Calculated properties

Within r²SCAN, the (010) surface plane of EuMoO₄F (P2₁/c) (top layer O, then O) is found to have a μ_loc (topmost Eu atoms) of 5.93 μ_B.
The (010) surface plane of dichromium boride (Cr₂B) (Fddd) (top layer Cr, then Cr₂B₂) was studied in r²SCAN, where its μ_loc (topmost Cr atoms) equals 2.75 μ_B.